Simulation summary

* SnSr2 (Pnma), vanadium dopant on a Sr site, 4c position, (x, y, z) = (0.15, 0.25, 0.57), growth chemical potentials minimizing the defect's E_form: r2SCAN with HSE06 band edges defect formation energy ΔHD,q (q = -3, EF = EV) 4.28 eV
* In2Ca5 (Ibam): DFT (r2SCAN) D(EF) 0.28 per eV per atom